Calculated properties

Calculations on Rb3NaBr4 (Pm-3m) with DFT-LDA (remark: doubtful: the cell and its end members may not have kept one structure) yield a mixing energy relative to NaBr and RbBr in the Fm-3m structure of 51.71 meV atom⁻¹.